crystal & space group & theory & theoretical G0W0 band gap used for the scissor correction of the spectrum [eV] & theoretical G0W0 band gap [eV] \\
\hline
CaHg(O$_2$)$_2$ & P2$_1$/c, monoclinic & G₀W₀@r²SCAN & 2.54 & 2.54 \\